| crystal | space group | method | computed band gap [eV] |
|---|---|---|---|
| C₁₂H₆O₂Br₄ | C2, #5 | HSE06 | 4.00 |